We ran PBE+D3(BJ) on MoNbS2Se2 in #187 and found that its cell volume V (6 atoms) is 114.7 Å³.

When InAlO3 in #146 is calculated with MACE-MPA-0 (machine-learned potential), the cell volume V (hexagonal axes, 30 atoms) is 347.9 Å³.

We ran r²SCAN on Na4Bi2HgO8 in #3 and found that its cell volume V (Z = 1) is 212.8 Å³.

We ran r²SCAN+U on Li3Cr2TiO6 in #12 and found that its cell volume V (Z = 2) is 215.3 Å³.

We ran MACE-MPA-0 (machine-learned potential) on TiSi3O8 in #5 and found that its cell volume V is 400.0 Å³, its number of atoms in the cell is 24 and its volume per atom is 16.67 Å³.

When Al4NAs3 in #65 is calculated with GFN1-xTB (tight binding), the cell volume V (16 atoms) is 239.5 Å³ and the volume per atom is 14.97 Å³.

We ran GGA-PBEsol on Heusler ThAu2In and found that its cell volume V (Z = 4) is 353.8 Å³.

When CH5NO2 in #7 is calculated with r²SCAN+D3(BJ), the cell volume V (18 atoms) is 151.9 Å³.

When L21 Rh2CuSn is calculated with PET-OMATPES (a learned potential that was trained on r²SCAN), at its own relaxed structure and not DFT's, the cell volume V (Z = 4) is 233.8 Å³.

When Cd3SSeTe in #156 is calculated with PET-OMat-S (machine-learned potential), the cell volume V is 183.8 Å³ and the number of formula units Z is 1.

When RhCo in #187 is calculated with rVV10, the cell volume V (Z = 1) is 26.25 Å³ and the volume per atom is 13.13 Å³.

We ran HSE on Pb3SnS4 in #15 and found that its cell volume V is 833.7 Å³ and its number of atoms in the cell is 32.

We ran r²SCAN+rVV10 on K2Ag2TiSe4 in C222 and found that its cell volume V is 488.1 Å³, its number of atoms in the cell is 18 and its volume per atom is 27.12 Å³.

When ordered Cd0.5Zn0.5Sn2O5 in #38 is calculated with r²SCAN, the cell volume V is 437.2 Å³ and the number of atoms in the cell is 32.

When InAlGaSb3 in #8 is calculated with GGA-PBE, the cell volume V (24 atoms) is 771.8 Å³.

We ran GGA-PBE on TaNb4C5 in #166 and found that its cell volume V (hexagonal axes) is 338.0 Å³ and its number of formula units Z is 3.

When InGa3Al2N6 in #157 is calculated with GGA-PBEsol, the cell volume V is 139.6 Å³, the number of formula units Z is 1 and the volume per atom is 11.63 Å³.

We ran LDA on Na2Li2Ta3NbO12 in #146 and found that its cell volume V (hexagonal axes) is 655.7 Å³ and its number of formula units Z is 3.

When TlF3 (thallium(III) fluoride) in #140 is calculated with r²SCAN, the cell volume V (Z = 4) is 299.0 Å³.

When HfSc2PdCu2Zn3 in Amm2 is calculated with SevenNet-0 (machine-learned potential), the cell volume V (18 atoms) is 299.8 Å³.

We ran GGA-PBEsol on Sr2TiSnO6 in #25 and found that its cell volume V is 126.5 Å³, its number of formula units Z is 1 and its volume per atom is 12.65 Å³.

We ran BLYP on LiI (lithium iodide) in #186 and found that its cell volume V (Z = 2) is 141.5 Å³.

We ran PET-OMat-S (machine-learned potential) on MoTa2Nb4 in C2/m and found that its cell volume V (14 atoms) is 250.4 Å³ and its volume per atom is 17.89 Å³.

When HoBiBr6 in #5 is calculated with r²SCAN+rVV10, the cell volume V is 553.0 Å³, the number of atoms in the cell is 16 and the volume per atom is 34.56 Å³.

We ran SevenNet-0 (machine-learned potential) on TiTa5NiPt in #25 and found that its cell volume V (Z = 1) is 135.3 Å³.

We ran r²SCAN on Nb2Te2Se in #11 and found that its cell volume V is 272.9 Å³ and its number of atoms in the cell is 10.

We ran GGA-PBE on Pb2Zn5STe6 in #160 and found that its cell volume V (hexagonal axes) is 1349 Å³, its number of formula units Z is 3 and its volume per atom is 32.13 Å³.

We ran r²SCAN+rVV10 on BaNiSb2 in #63 and found that its cell volume V (16 atoms) is 414.7 Å³.

When Co2Pt in Cm is calculated with EAM (force field), the cell volume V is 144.6 Å³ and the number of atoms in the cell is 12.

When RhCu5Ir3 in #44 is calculated with GGA-PBEsol, the cell volume V is 229.3 Å³, the number of atoms in the cell is 18 and the volume per atom is 12.74 Å³.

When FeAg8 in #139 is calculated with GGA-PBEsol, the cell volume V (18 atoms) is 291.6 Å³.

We ran r²SCAN on GdNiO3 in Pnma and found that its cell volume V (Z = 4) is 214.6 Å³ and its volume per atom is 10.73 Å³.